{"formula": "Al3CrO6", "sg": "R3", "xc": "r2SCAN+U", "modulus of elasticity in shear [GPa]": 152, "modulus of elasticity [GPa]": 379}
{"formula": "KCd(NO2)3", "sg": "R3", "xc": "DFT (r2SCAN)", "modulus of elasticity in shear [GPa]": 12.9, "modulus of elasticity [GPa]": 34.4, "Poisson ratio (ν)": 0.34, "mass density [g/cm^3]": 3.20, "bulk modulus under hydrostatic loading [GPa]": 35.2, "A^U": 1.7}
{"formula": "Na2Cu2B12O21", "sg": "C2/c", "xc": "DFT (r2SCAN)", "modulus of elasticity in shear [GPa]": 26.2, "modulus of elasticity [GPa]": 62.5, "Poisson ratio (ν)": 0.19, "mass density [g/cm^3]": 2.72, "bulk modulus under hydrostatic loading [GPa]": 29.7, "A^U": 2.1}
{"formula": "SrCaInN", "sg": "Cmcm", "xc": "DFT (r2SCAN)", "modulus of elasticity in shear [GPa]": 28.7, "modulus of elasticity [GPa]": 70.3, "Poisson ratio (ν)": 0.23, "mass density [g/cm^3]": 4.37, "bulk modulus under hydrostatic loading [GPa]": 41.1, "A^U": 0.58}
{"formula": "Ba2MoO4", "sg": "I4/mmm", "xc": "r2SCAN+rVV10", "modulus of elasticity in shear [GPa]": 61, "modulus of elasticity [GPa]": 157}
{"formula": "ZnAlPSe", "sg": "Pmn21", "xc": "r2SCAN+rVV10", "modulus of elasticity in shear [GPa]": 40, "modulus of elasticity [GPa]": 102}
{"formula": "Ca8Fe5Al3O20", "sg": "P1", "xc": "r2SCAN+U", "modulus of elasticity in shear [GPa]": 72, "modulus of elasticity [GPa]": 184}
{"formula": "LaAg4Al", "sg": "Cmmm", "xc": "DFT (r2SCAN)", "modulus of elasticity in shear [GPa]": 35.1, "modulus of elasticity [GPa]": 92.9, "Poisson ratio (ν)": 0.32, "mass density [g/cm^3]": 8.01, "bulk modulus under hydrostatic loading [GPa]": 87.1, "A^U": 0.05}